r2SCAN gives GeNb4Sn3 in P-43m, #215 a volume of the conventional unit cell of 235.6 Å³ and a number of atoms in the cell of 8.
r2SCAN+SOC predicts that GaPdRhZn in Cmm2, #35 has a cell volume (8 atoms) of 110.0 Å³.